Calculated properties

At the r2SCAN level, Zr30AlSn18Si5 (space group R-3m) shows a shear modulus of 78 GPa and a modulus of elasticity of 192 GPa.

According to r2SCAN, YPd4Au (space group F-43m) has a shear modulus of 56.2 GPa, a modulus of elasticity of 150 GPa, a transverse contraction ratio of 0.33, a calculated density of 11.3 g/cc, a modulus of hydrostatic compression of 149 GPa and a Ranganathan–Ostoja-Starzewski anisotropy index of 0.11.